compound  symmetry  method  result
rhombohedral CuCdZn5O7  R3m  MACE-MPA-0 (machine-learned potential)  volume of the unit cell (hexagonal axes) 542.4 Å³; number of formula units Z 3
trigonal bismuth tribromide  P-31m  PBE+D3  cell volume V 284.7 Å³; number of formula units Z 2